Computed values

compound  space group  case  method  remark  result
ordered AlAs0.5Sb0.5  P3m1, no. 156  -  DFT-PBEsol  -  min. optical phonon freq. at Γ (imag. as negative) 51.80 cm⁻¹; directionally averaged lattice thermal conductivity κL at 300 K 28.57 W/(m K); lattice contribution to the thermal conductivity normal to the c axis at 300 K 32.01 W/(m K); lattice thermal conductivity parallel to c (300 K) 21.70 W/(m K); average κL at 300 K (isotopically pure) 28.95 W/(m K)
Ag2VCl5  Imm2, no. 44  -  r2SCAN+U+rVV10  -  average volume per atom 23.8 Å³ per atom
Ca3SbIBr2  P4/mmm, no. 123  -  optB88-vdW  -  computed VBM–CBM gap 1.38 eV
BaCu(CO3)F2  P6_3/m, no. 176  -  DFT-r2SCAN  -  average phonon frequency of the Ba atoms 92 cm⁻¹; average phonon frequency of the Cu atoms 190 cm⁻¹; average phonon frequency of the C atoms 1008 cm⁻¹; average phonon frequency of the O atoms 518 cm⁻¹; average phonon frequency of the F atoms 259 cm⁻¹
PdPt7Si2  I4/mmm, no. 139  -  DFT-r2SCAN  -  interband ε2 at 3 eV 14; interband ε2 at 5 eV 6.4
NiTi2(PO4)3  R-3c, no. 167  -  r2SCAN+U  -  dE_g/dP 0.6 meV/GPa; computed volume deformation potential of the band gap aV -0.09 eV; computed dE_g^dir/d ln V -0.11 eV; fractional change in magnetic moment per fractional change in volume 0.14; bulk modulus 145 GPa
Ba2MgSn6  P-3m1  -  DFT-r2SCAN  -  Ba 5d contribution to N(EF) in states per eV per Ba atom 0.31; Sn 5s contribution to N(EF) in states per eV per Sn atom 0.049; Sn 5p contribution to N(EF) in states per eV per Sn atom 0.40
Ca2Zn2Ga  C2/c  -  DFT-r2SCAN  -  Zn quadrupolar coupling magnitude 7.70 MHz; highest ν_NQR(Zn) 2.18 MHz; Vzz(Ga) -2.18 ×10²¹ V/m²; EFG asymmetry parameter η at the Ga site 0.44; Ga quadrupolar coupling magnitude 8.99 MHz; highest ν_NQR(Ga) 4.64 MHz
In5BN5As  Cm  -  SevenNet-0 (machine-learned potential)  without LO-TO splitting  highest optical phonon frequency at Γ 1670 cm⁻¹
ordered In0.5Al0.5Te  I-42d, no. 122  -  r2SCAN+rVV10  -  formation energy from the elements -0.36 eV/atom
Sr2IrPt3Ge4  P-4m2, no. 115  -  DFT-r2SCAN  -  N(EF) including spin-orbit coupling 0.38 per eV per atom
ZrSi2C3  Imm2, no. 44  -  DFT-r2SCAN  -  a-axis lattice constant 3.212 angstrom; b lattice parameter 9.925 angstrom; c-axis length 4.569 angstrom; calculated density 4.183 g/cm³; ⟨dNN⟩ 1.930 angstrom
Cs2PaTe3O12  R-3m  -  DFT-r2SCAN  -  occupation n_5p per Cs atom 6.0; normalized first moment of the occupied Cs 5p projected density of states about EF -8.60 eV; occupation n_6d per Pa atom 1.6; normalized first moment of the occupied Pa 6d projected density of states about EF -5.49 eV; occupation n_5f per Pa atom 1.5; normalized first moment of the occupied Pa 5f projected density of states about EF -4.05 eV
Ti2NbIn2  C2/m, no. 12  -  DFT-r2SCAN  -  average volume of titanium atoms by Bader partitioning 13.7 Å³; average volume of niobium atoms by Bader partitioning 20.7 Å³; average volume of indium atoms by Bader partitioning 23.6 Å³
ScTiIr  Pnma, no. 62  -  DFT-r2SCAN  -  volume-normalised absorption cross-section of a small spherical particle in water over 400–700 nm 12 μm²/μm³; volume-normalised absorption cross-section of a small spherical particle in water over 700–1350 nm 5.6 μm²/μm³
Cu6Zn3Sn3Se4S8  Cm  (20-1) surface, ending in Zn3Sn3S6 over Cu6Se4S2, from the bulk band edges  DFT-HSE06  -  valence band maximum below the vacuum level 5.49 eV